CaYRhPt in P4mm; DFT (r2SCAN); energy above hull: 52 meV/atom; cohesive energy: 5.22 eV/atom; states at Fermi level: 0.28 per eV per atom; unenhanced Sommerfeld coefficient: 2.60 mJ/(mol K²); density: 8.64 g/cm³; formation energy with spin-orbit coupling: -0.865 eV/atom
W2VCN2 in C2; PBEsol+DMFT; electronic heat capacity coefficient γ: 6.054 mJ/(mol K²)
HfTeSe in P3m1; r²SCAN+rVV10; energy above hull: 8 meV/atom; cohesive energy: 5.22 eV/atom; states at Fermi level: 0.03 per eV per atom; unenhanced Sommerfeld coefficient: 0.24 mJ/(mol K²); density: 7.60 g/cm³; formation energy with spin-orbit coupling: -1.251 eV/atom
AlBa2SbO6 in Fm-3m; DFT (r2SCAN); vibrational entropy (50 K): 10 J/(mol K); vibrational entropy (100 K): 45 J/(mol K); vibrational entropy (200 K): 128 J/(mol K); vibrational entropy (298 K): 200 J/(mol K); vibrational entropy (600 K): 354 J/(mol K); vibrational entropy (1000 K): 476 J/(mol K)
scandium sesquitelluride (Sc2Te3) in R-3; r²SCAN+rVV10; vibrational entropy (50 K): 27.5 J/(mol K); vibrational entropy (100 K): 76.5 J/(mol K); vibrational entropy (200 K): 148.5 J/(mol K); vibrational entropy (298 K): 195.5 J/(mol K); vibrational entropy (600 K): 280.5 J/(mol K); vibrational entropy (1000 K): 344.0 J/(mol K)
Mn8CrNb3 in Cm; DFT (r2SCAN); cohesive energy: 4.00 eV/atom; states at Fermi level: 0.61 per eV per atom; unenhanced Sommerfeld coefficient: 17.4 mJ/(mol K²); density: 7.32 g/cm³
ZrHfN2O in I4mm; DFT (PBEsol); lowest optical phonon at the zone centre (negative if imaginary): 166.7 cm⁻¹; mean linear thermal expansion coefficient at 300 K: 0.496 10⁻⁶/K; mean Grüneisen parameter at 300 K: 0.134; heat capacity at constant pressure at 300 K: 93.30 J/(mol K); entropy at 298.15 K: 99.55 J/(mol K)
YInP2O8 in I-4m2; r²SCAN, harmonic; ratio of the lowest phonon gap's upper edge to its lower (1 if there is no gap) by r2SCAN: 1.14; zero-point energy by r2SCAN: 88.9 meV per atom; vibrational entropy at 298 K by r2SCAN: 194 J/(mol K)
GaV4Te8 in F-43m; r²SCAN+rVV10; energy above hull: 14 meV/atom; cohesive energy: 3.82 eV/atom; states at Fermi level: 0.09 per eV per atom; unenhanced Sommerfeld coefficient: 2.7 mJ/(mol K²); density: 6.32 g/cm³; formation energy with spin-orbit coupling: -0.520 eV/atom
Al16Pt7Ti6 in Fm-3m; DFT (r2SCAN); energy above hull: 0.0 meV/atom; cohesive energy: 5.20 eV/atom; states at Fermi level: 0.32 per eV per atom; unenhanced Sommerfeld coefficient: 22.0 mJ/(mol K²); density: 7.70 g/cm³; formation energy with spin-orbit coupling: -0.877 eV/atom
Zn12TiHf3 in P4/mmm; DFT (r2SCAN); energy above hull: 28 meV/atom; cohesive energy: 2.80 eV/atom; states at Fermi level: 0.56 per eV per atom; unenhanced Sommerfeld coefficient: 21.0 mJ/(mol K²); density: 9.07 g/cm³; formation energy with spin-orbit coupling: -0.215 eV/atom
Nb2TaS6 in C2/m; r²SCAN+rVV10; energy above hull: 31 meV/atom; cohesive energy: 5.67 eV/atom; states at Fermi level: 0.41 per eV per atom; unenhanced Sommerfeld coefficient: 8.73 mJ/(mol K²); density: 5.15 g/cm³; formation energy with spin-orbit coupling: -1.187 eV/atom